{"formula": "O6 Ti1 V2", "sg": "Cm", "xc": "r2SCAN+U+rVV10", "maximum on-site magnetic moment [Bohr magnetons]": 0.77, "magnetisation μ_0M [T]": 0.00, "energy by which FM order is favored over the best competing order [meV per magnetic atom]": -3}